Computed values

- CdBH₅ [C2/c], -1.5% (001) biaxial strain: HSE06 hybrid DFT distance from cadmium to the furthest atom in its first coordination sphere 1.837 Å